Computed values

Pt (Fm-3m) was studied in LDA, where its unit cell volume (4 atoms) equals 59.03 Å³.
Within r2SCAN, KAgV2O6 (C2/c) is found to have a unit cell volume (40 atoms) of 601.2 Å³.